When Nb6C3N2 in #12 is calculated with WC (remark: doubtful: it includes the strain energy of another functional's geometry), the enthalpy of formation is -0.99 eV atom⁻¹.